formula; space group; theory; volume of the unit cell [Å³]; number of atoms in the cell
orthorhombic tungsten mononitride (WN); Pnma; PET-OMAD-S (machine-learned potential); 80.45; 8